DFT results

orthorhombic Sc₃NiC₄ [Immm, #71] by r2SCAN meta-GGA => net moment 0.00 μB/formula unit
tetragonal Ba₂RhIrN₂ [I4/mmm, #139] by r2SCAN+rVV10 => magnetic moment 0.00 μB per formula unit
rhombohedral La₂CrNiO₆ [R3̄, #148] by PBE+U => magnetic moment 0.00 μB per formula unit
tetragonal CaPuV₂O₈ [I4̄m2, #119] by r2SCAN+U => total magnetization per formula unit 4.00 Bohr magnetons
Na2ScCrO4 [P2/m] by r2SCAN meta-GGA (remark: another spin order may be lower) => net moment per formula unit 3.00 μB
Cd3Fe5Ga4S16 [P1] by r2SCAN meta-GGA (remark: the magnetic order is undecided) => total spin moment per formula unit 4.00 μB
Mn3NbO6 [P1] by r2SCAN meta-GGA => net magnetic moment 0.00 μB per formula unit
NaCl-type KH by r2SCAN+rVV10 => magnetic moment 0.00 μB/formula unit
SbAs [Pnma] by r2SCAN+rVV10 => net moment per formula unit 0.00 μB
monoclinic NiHfF₇ [P2₁, #4] by r2SCAN+rVV10 => total magnetic moment 1.00 μB per formula unit
orthorhombic Y₂MnRuO₇ [Imma, #74] by r2SCAN+U => total magnetization per formula unit 1.00 Bohr magnetons
orthorhombic CsYCdSe₃ [Cmcm, #63] by r2SCAN meta-GGA => total magnetic moment 0.00 μB per formula unit
Cs2FeCl5 [P4/mmm] by r2SCAN+rVV10 => total magnetic moment 0.00 μB per formula unit
monoclinic Al₇₂O₇₁N₂₄S [Cm, #8] by r2SCAN meta-GGA => magnetic moment 0.00 μB per formula unit
hexagonal Ti₂RhAuAl₂ [P6̄m2, #187] by r2SCAN meta-GGA => total spin moment 0.00 μB/formula unit
hexagonal NbN [P6̄2m, #189] by DFT (PBEsol) => net magnetic moment 0.00 μB per formula unit